Compound  Symmetry  Theory  Remark  Result
Mn2Pt5Ga  Pbam  DFT-r2SCAN  -  ρ 16.13 g/cm3; ΔE vs. competing phases -29 meV atom⁻¹; E_coh per atom 5.36 eV atom⁻¹; DOS at the Fermi level 0.36 per eV per atom
tetragonal Ca₂BiAs  #123  r²SCAN+rVV10  elastically unstable  ρ 5.67 g/cm3
trigonal CuBi  #147  optB86b-vdW  -  ρ 9.67 g/cm3; ΔE vs. competing phases 72 meV atom⁻¹; DOS at the Fermi level 0.30 per eV per atom
orthorhombic Y₅Si₃N₉  #64  DFT-r2SCAN  -  ρ 5.06 g/cm3; ΔE vs. competing phases 75 meV atom⁻¹; E_coh per atom 6.20 eV atom⁻¹
monoclinic In₂Ti₂O₇  #12  DFT-r2SCAN  -  ρ 4.82 g/cm3; ΔE vs. competing phases 33 meV atom⁻¹; E_coh per atom 5.70 eV atom⁻¹
tetragonal CoNi₂Be₃  #123  DFT-r2SCAN  -  ρ 6.55 g/cm3; ΔE vs. competing phases 10 meV atom⁻¹; E_coh per atom 4.63 eV atom⁻¹; DOS at the Fermi level 0.28 per eV per atom
triclinic CsCa₈Ga₉Ta₂Si₆TeO₄₂  #1  r²SCANh  -  ρ 4.62 g/cm3; ΔE vs. competing phases 45 meV atom⁻¹
monoclinic VPdIr₄  #12  DFT-r2SCAN  -  ρ 18.24 g/cm3; average nearest-neighbor distance 2.697 angstrom; a-axis lattice constant 4.672 angstrom; unit-cell parameter b 8.154 angstrom; unit-cell parameter c 4.675 angstrom; interaxial angle β in the conventional cell 108.8 deg
rhombohedral CaPt₅Sb  #148  DFT-r2SCAN  -  ρ 14.7 g/cm3
monoclinic Li₂LuYSe₄  #10  DFT-r2SCAN  -  ρ 5.433 g/cm3; average nearest-neighbor distance 2.819 angstrom; a-axis lattice constant 6.882 angstrom; unit-cell parameter b 4.021 angstrom; unit-cell parameter c 6.963 angstrom; interaxial angle β in the conventional cell 109.7 deg
rhombohedral Y₄Sb₃S  #166  r²SCAN+rVV10  -  ρ 5.73 g/cm3; ΔE vs. competing phases 33 meV atom⁻¹; E_coh per atom 5.20 eV atom⁻¹; DOS at the Fermi level 0.22 per eV per atom
cubic MgNi₃B  #221  DFT-PBEsol  -  ρ 6.30 g/cm3; ΔE vs. competing phases 80 meV atom⁻¹; DOS at the Fermi level 0.92 per eV per atom